| Formula | Space group | Theory | Result |
|---|---|---|---|
| Li$_2$IrIn | F$\bar{4}$3m | r²SCAN | ω$_p$ 6.2 eV; RMS Fermi speed 0.87 ×10⁶ m/s; Allen–Dynes logarithmically averaged phonon energy 12 meV; Allen–Dynes root-mean-square phonon frequency ω$_2$ 22 meV; electron-phonon coupling constant λ times mean square phonon energy 130 meV²; phonon energy at 50% of the integrated e-ph coupling strength λ 8.8 meV |
| TbAl$_2$Ge$_2$ | P$\bar{3}$m1 | r²SCAN | plasma energy ħω_p along a 5.7 eV; c-axis plasma frequency 1.9 eV |
| La8As4PS3 | R-3m | r²SCAN | ω$_p$ 3.8 eV; RMS Fermi speed 0.69 ×10⁶ m/s; Allen–Dynes logarithmically averaged phonon energy 17 meV; Allen–Dynes root-mean-square phonon frequency ω$_2$ 19 meV; electron-phonon coupling constant λ times mean square phonon energy 84 meV²; phonon energy at 50% of the integrated e-ph coupling strength λ 16 meV |
| MoNi3 | Pmmn | r²SCAN | ω$_p$ 3.9 eV; RMS Fermi speed 0.29 ×10⁶ m/s; Allen–Dynes logarithmically averaged phonon energy 22 meV; Allen–Dynes root-mean-square phonon frequency ω$_2$ 24 meV; electron-phonon coupling constant λ times mean square phonon energy 190 meV²; phonon energy at 50% of the integrated e-ph coupling strength λ 23 meV |
| FeSi-type PtAl | - | PBEsol + SOC | ω$_p$ 2.5 eV; RMS Fermi speed 0.45 ×10⁶ m/s; total DOS at the Fermi level (both spins) 0.17 per eV per atom; EPC constant λ 0.17; electron-phonon coupling parameter for transport 0.18; energy below which phonons contribute 50% of the transport coupling constant λ$_{tr}$ 12 meV |
| RhPdGe$_2$ | Pmc2$_1$ | r²SCAN | plasma energy ħω_p along a 4.9 eV; Drude plasma frequency along b 2.4 eV; c-axis plasma frequency 3.2 eV |
| LiLaGe$_2$ | Pnma | r²SCAN | plasma energy ħω_p along a 1.7 eV; Drude plasma frequency along b 2.6 eV; c-axis plasma frequency 1.5 eV |
| L12 TmTl$_3$ | - | r²SCAN | ω$_p$ 6.8 eV; RMS Fermi speed 0.98 ×10⁶ m/s; total DOS at the Fermi level (both spins) 0.48 per eV per atom; EPC constant λ 0.66; electron-phonon coupling parameter for transport 0.67; energy below which phonons contribute 50% of the transport coupling constant λ$_{tr}$ 6.6 meV |
| TiPt8 | I4/mmm | r²SCAN | ω$_p$ 6.0 eV; RMS Fermi speed 0.46 ×10⁶ m/s; total DOS at the Fermi level (both spins) 0.96 per eV per atom; EPC constant λ 0.36; electron-phonon coupling parameter for transport 0.38; energy below which phonons contribute 50% of the transport coupling constant λ$_{tr}$ 13 meV |
| W$_2$NiB$_2$ | Immm | r²SCAN | ω$_p$ 3.5 eV; RMS Fermi speed 0.40 ×10⁶ m/s; Allen–Dynes logarithmically averaged phonon energy 25 meV; Allen–Dynes root-mean-square phonon frequency ω$_2$ 36 meV; electron-phonon coupling constant λ times mean square phonon energy 350 meV²; phonon energy at 50% of the integrated e-ph coupling strength λ 21 meV |
| MgPdAu$_2$ | P4/mmm | r²SCAN | ω$_p$ 5.7 eV; RMS Fermi speed 1.05 ×10⁶ m/s; Allen–Dynes logarithmically averaged phonon energy 11 meV; Allen–Dynes root-mean-square phonon frequency ω$_2$ 15 meV; electron-phonon coupling constant λ times mean square phonon energy 29 meV²; phonon energy at 50% of the integrated e-ph coupling strength λ 10 meV |
| SrCoSi | P4/nmm | r²SCAN | plasma energy ħω_p along a 3.2 eV; c-axis plasma frequency 3.5 eV |